Simulation summary

| crystal | case | theory | remark | charge-state +4 formation energy (EF at the VB maximum) [eV] | charge-state +3 formation energy (EF at the VB maximum) [eV] | charge-state +2 formation energy (EF at the VB maximum) [eV] | charge-state +1 formation energy (EF at the VB maximum) [eV] | charge-state 0 formation energy (EF at the VB maximum) [eV] | charge-state -1 formation energy (EF at the VB maximum) [eV] |
|---|---|---|---|---|---|---|---|---|---|
| monoclinic O₂Zr | iron in an interstitial position (Feᵢ), defect formation energy minimized over growth conditions | r2SCAN with HSE06 band edges | further charges may be stable | -6.41 | -5.76 | -3.59 | -0.30 | 3.79 | 8.21 |